NaPrS₂ (space group P4/mmm)
functional: r²SCAN+rVV10
remark: 4f moments left out
magnetic moment: 0.0 μB per atom

Rb2MgU2Se6 (space group C2/m)
functional: r²SCAN+rVV10
site-resolved magnetic moment (U): 2.03 Bohr magnetons

orthorhombic PtSi (space group Pnma), Pt and Si on each other's sites, charge: 0
functional: r2SCAN
formation energy of a pair of neighbouring anti-site defects: 2.30 eV

LaMg₄Ir (space group Pmma)
functional: r2SCAN
g(EF): 0.50 per eV per atom

Mn₂Mo₃Pt₂Ni₃ (space group P4/mmm)
functional: PBEsol
speed of sound (shear waves, polycrystal): 3.026 km s⁻¹
θD^el: 424.8 K

KAuS2 (space group P4/mbm)
functional: PET-OMat-S (machine-learned potential)
formation enthalpy: -0.6 eV/atom

Ba₃SiO₅ (space group I4/mcm), holes
functional: HSE06 with spin–orbit coupling
600 K Seebeck coefficient when doped to 1e+18 carriers per cubic centimeter: 794 μV/K
600 K Seebeck coefficient when doped to 1e+19 carriers per cubic centimeter: 595 μV/K
600 K Seebeck coefficient when doped to 1e+20 carriers per cubic centimeter: 397 μV/K
600 K Seebeck coefficient when doped to 1e+21 carriers per cubic centimeter: 201 μV/K

LiY₃Rh₂ (space group P-3m1)
functional: r2SCAN
bare intraband plasma frequency ħω_p: 3.52 eV
lowest plasmon excitation energy: 11.09 eV
localized surface plasmon resonance quality factor −ε1/ε2 at 633 nm: 0.26
absorptance averaged over the solar spectrum in the opaque limit: 45 %
luminous transmittance T_lum for a 10 nm thin film: 38 %
width of the photon-energy range with hyperbolic dispersion: 0.00 eV

HfSiO₄ (space group I4₁/amd), silicon-on-hafnium antisite defect next to a silicon-on-hafnium antisite defect
functional: HSE06
remark: the host may rearrange around Si_Hf(+2)
association energy for Si_Hf[+] + Si_Hf[2+] → (Si_Hf–Si_Hf)[3+] (isolated defects minus complex): 1.66 eV

LaBiAl₂O₆ (space group R3)
functional: r2SCAN
elastic shear modulus: 109 GPa
Young modulus: 271 GPa

CuHg₂AlS₄ (space group I-4)
functional: r2SCAN
orientationally averaged clamped-ion permittivity: 8.45

CaZnGa (space group P-6m2)
functional: r2SCAN
imaginary part of the interband dielectric function at 3 eV: 7.3
imaginary part of the interband dielectric function at 5 eV: 5.0

ZrTiAg (space group I4mm)
functional: HSE06
softest optical mode frequency at q = 0 (negative if unstable): 122.9 cm-1

P21/c LaVO4(010) on P-4m2 Si3Ge(210) [diamond structure (310)]
functional: r²SCAN+rVV10 with HSE06 band edges
valence band offset Ev(film) − Ev(substrate): -4.41 eV
conduction band offset Ec(film) − Ec(substrate): -0.114 eV

Sr2Ca(PO4)2 (space group R-3m), (0001) surface, ending in Sr over 3 O
functional: r2SCAN
surface energy: 0.6 J/m²

KLiS (space group P6₃/mmc)
functional: HSE06
V/N: 23 A^3/atom

ordered Ga₀.₇₅Al₀.₂₅N (space group Pmn2₁)
functional: r2SCAN
bulk modulus B0: 201 GPa

ordered Hg₀.₅Zn₀.₅S (space group Pnma)
functional: HSE06
calculated smallest direct band-gap energy Eg,dir: 1.81 eV
calculated Eg (with SOC): 1.81 eV
calculated minimum direct band gap with spin-orbit coupling: 1.81 eV

Mn₃Al₄ (space group I4/mmm), neutral aluminum vacancy (next to 8 Al and 6 Mn), 35-site supercell, μ_Al at the Al-rich limit
functional: PBEsol
E_form: 1.9 eV

BaHfN₂ (space group P4/nmm)
functional: r2SCAN
aa component of the lattice thermal conductivity tensor at room temperature (BTE with r2SCAN force constants): 7.57 W/(m·K)
lattice thermal cond. κ_latt ∥ b (T = 300 K, r2SCAN, Boltzmann eq.): 7.57 W/(m·K)
κph ∥ c (300 K, BTE, r2SCAN): 4.20 W/(m·K)
thermal-conductivity-weighted median phonon mean free path at room temperature from r2SCAN BTE calculations: 14.3 nm
isotropic average of the lattice thermal conductivity tensor at room temperature without isotopic disorder (phonon Boltzmann equation, r2SCAN meta-GGA): 6.48 W/(m·K)
fractional four-phonon contribution to the inverse lifetime of heat-carrying phonons at room temperature from Boltzmann transport theory at the r2SCAN level: 10.9 %

CaRhSb (space group Pnma), 121Sb Mössbauer spectrum
functional: r2SCAN
antimony isomer shift referenced to InSb: 1.81 mm/s
e²qQ for Sb: -4.70 mm/s
Vzz at the Sb nucleus: 10.7 ×10²¹ V/m²
EFG asymmetry (Sb): 0.09

amorphous arsenic-selenium-sulfur (7 at.% As, 60 at.% Se and 33 at.% S)
functional: r²SCAN+rVV10
remark: a learned potential made the glass
high-frequency dielectric constant: 6.06
relative permittivity εr (static): 7.01

Ni₄PtZn₅ (space group P4/mmm)
functional: r2SCAN
R at λ = 450 nm: 44 %
R at λ = 550 nm: 56 %
R at λ = 633 nm: 62 %
R at λ = 650 nm: 63 %

Zr₃Nb₂Si₃O (space group P6₃/mcm)
functional: r2SCAN
calculated energy gap: 0.0 eV

Sc4SiGeS2 (space group I-4m2)
functional: PET-OMat-S (machine-learned potential)
softest optical mode frequency at q = 0 (negative if unstable): 114.1 cm-1

Li₂CeThSe₄ (space group P2/m)
functional: r2SCAN
formation enthalpy: -1.8 eV/atom

Hf₂ZrCo₃ (space group Cmmm)
functional: r²SCAN with spin–orbit coupling
Hf orbital moment for magnetization along the c axis: -0.010 Bohr magnetons

Ti2NbMn3 (space group P4/mmm), -2.25% uniaxial strain along [001], other dimensions held
functional: MS-B86bl
remark: doubtful: the k-mesh, or the interpolation on it, may be too coarse
density of states N(E) averaged over approximately EF ± 0.2 eV: 0.952 states/eV per atom

tetragonal CrO₂(100)/cubic Y₂O₃(110) interface
functional: r²SCAN+rVV10
d_min (film–substrate): 1.77 Å
interface dipole potential step ΔV: 2.58 eV

CaLa4Zn5 (space group P4/mmm)
functional: r2SCAN
imaginary part of the interband dielectric function at 3 eV: 7.1
imaginary part of the interband dielectric function at 5 eV: 5.1

bcc Nb(110) on top of trigonal GeO₂(10-10)
functional: r²SCAN+rVV10 with HSE06 band edges
remark: this method failed a lab check: a barrier's change between two metals on one substrate
n-type barrier height: 0.572 eV
p-type barrier height: 4.86 eV

Ag₃(CO₃)₂ (space group P-1), 300 K
functional: r²SCAN+rVV10
median free path of the heat carriers: 5.0 nm
median vg of heat-carrying phonons: 1.8 km s⁻¹
thermal-conductivity-weighted median phonon lifetime: 3.3 ps